Simulation summary

When Pr3Sc2Ga3O12 in Ia-3d is calculated with r2SCAN, of the electrons alone, at long wavelengths, the refractive index n is 2.000 and the Δn is 0.000.

We ran r2SCAN, of the electrons alone, at long wavelengths on CaSn2N2 in P-3m1 and found that its refractive index n is 2.961 and its Δn is 0.536.

We ran r2SCAN, of the electrons alone, at long wavelengths on AgPbScS3 in Imm2 and found that its refractive index n is 2.968 and its Δn is 0.166.

We ran r2SCAN, of the electrons alone, at long wavelengths on PtSnSe in P213 and found that its refractive index n is 4.673 and its Δn is 0.000.

We ran r2SCAN, of the electrons alone, at long wavelengths on KLiPb2Te3 in R3m and found that its refractive index n is 3.072 and its Δn is 0.718.

When Na2Sb(AsF6)F6 in P-3 is calculated with r2SCAN, of the electrons alone, at long wavelengths, the refractive index n is 1.365 and the Δn is 0.001.

When NaAgCdS2 in P3m1 is calculated with r2SCAN, of the electrons alone, at long wavelengths, the refractive index n is 2.460 and the Δn is 0.337.

When CsLiWO4 in Cc is calculated with r2SCAN, of the electrons alone, at long wavelengths, the refractive index n is 1.571 and the Δn is 0.004.

We ran r2SCAN, of the electrons alone, at long wavelengths on Sr6HgRe12O48 in P422 and found that its refractive index n is 1.596 and its Δn is 0.020.

When LiIrSe2 in P-3m1 is calculated with r2SCAN, of the electrons alone, the refractive index n is 3.534 and the Δn is 0.820.

When Ce2ZrO6 in P-3m1 is calculated with r2SCAN, of the electrons alone, at long wavelengths, the refractive index n is 2.546 and the Δn is 0.042.

We ran r2SCAN, of the electrons alone, at long wavelengths on o'-P2O5 and found that its refractive index n is 1.605 and its Δn is 0.027. In the lab, it shows a refractive index of 1.545 (orthorhombic, form of density 3.0 g/cm3). In the lab, P2O5 (orthorhombic (metastable), Fdd2) shows a size of the birefringence of 0.044.